| formula | symmetry | case | theory | result |
|---|---|---|---|---|
| CsCuS4 | P212121 | Br on S's site, site 4a at 0.18 0.9 0.1, in the growth that favours it most | r2SCAN+rVV10 with HSE06 band edges | energy of defect formation with the Fermi level at the gap centre 1.14 eV |
| CuAuTeSe$_3$ | P2$_1$/m, No. 11 | - | HSE06 + SOC | σ$_3$/τ (undoped, 300 K) 0.00088 ×10¹⁸ per Ω m s; σ$_3$/τ (undoped, 600 K) 0.084 ×10¹⁸ per Ω m s; σ$_3$/τ (undoped, 900 K) 0.47 ×10¹⁸ per Ω m s |